{"formula": "K2IBr", "sg": "Pmmn", "xc": "DFT-HSE06", "computed band gap [eV]": 5.0}
{"formula": "ScMo2AlC2", "sg": "P63/mmc", "xc": "DFT-r2SCAN", "mean interband ε2 from 800 to 2500 nm": 35}
{"formula": "Bi2Ti2O7", "sg": "C2/m", "xc": "DFT-r2SCAN", "computed band gap [eV]": 3.1, "expt.": "Bi2Ti2O7 (Fd-3m): band gap 3.0 eV"}
{"formula": "R-3m BaSiF6(11-20) on Fm-3m MnO(100)", "xc": "r2SCAN+rVV10 with HSE06 band edges", "valence offset (film less substrate) [eV]": -5.46, "conduction offset (film less substrate) [eV]": 1.84}
{"formula": "Ba4ZnO(310)", "sg": "Immm", "xc": "DFT-r2SCAN", "surface energy [J/m2]": 0.3}
{"formula": "CdAs2", "sg": "I4122", "xc": "TASK", "computed band gap [eV]": 1.0, "expt.": "band gap 1.0 eV (298 K)"}
{"formula": "CeAu2Al2", "sg": "P4/nmm", "xc": "DFT-r2SCAN", "volume [Å³/atom]": 20}
{"formula": "F-43m BN(110) on I-42d CdSnAs2(101), fit 2", "xc": "r2SCAN+rVV10", "work of separation [J/m²]": 0.332, "shortest distance across [Å]": 2.23, "interface dipole [eV]": 0.411}
{"formula": "Sc3RuCoGa4", "sg": "P-6", "case": "under biaxial strain of -0.8% in the (0001) plane", "xc": "SevenNet-l3i5 (machine-learned potential)", "volume [Å³/atom]": 16}
{"formula": "Pd4PtZn5", "sg": "P4/mmm", "xc": "DFT-r2SCAN", "formation energy [eV/atom]": -0.6}
{"formula": "Na2TeO3", "sg": "P21/c", "case": "CB electrons", "xc": "r2SCAN+SOC", "highest power factor over relaxation time (300 K) [×10¹⁰ W/(m K² s)]": 8.8, "highest power factor over relaxation time (600 K) [×10¹⁰ W/(m K² s)]": 21, "highest power factor over relaxation time (900 K) [×10¹⁰ W/(m K² s)]": 33}
{"formula": "CaIn", "sg": "Pm-3m", "case": "(100) surface, ending in Ca over In", "xc": "DFT-r2SCAN", "work function [eV]": 2.8}
{"formula": "diamond-cubic C", "case": "silver interstitial migration, charge state +1", "xc": "RPA+ on r2SCAN's orbitals", "remark": "r2SCAN's own value at that k-point differs by 0.38 eV from that with the cell's usual sampling, so the defect's levels disperse or its state differs", "migration barrier (in all three dimensions) [eV]": 3.57}
{"formula": "Co2SiP", "sg": "P21/c", "xc": "DFT-r2SCAN", "absorption of a small sphere in water (400 to 700 nm) [μm²/μm³]": 12, "absorption of a small sphere in water (700 to 1350 nm) [μm²/μm³]": 3.0}
{"formula": "bowieite (Rh2S3)", "case": "p-type carriers", "xc": "HSE06+SOC", "highest power factor over relaxation time (with a coefficient of at least 100 microvolt per K, 300 K) [×10¹⁰ W/(m K² s)]": 3.2}
{"formula": "Cs3Cd2SnF9", "sg": "P-3m1", "xc": "DFT-r2SCAN", "nearest neighbours (Cd–F) [Å]": 2.23, "nearest neighbours (Sn–F) [Å]": 2.36, "nearest neighbours (Cs–F) [Å]": 3.20}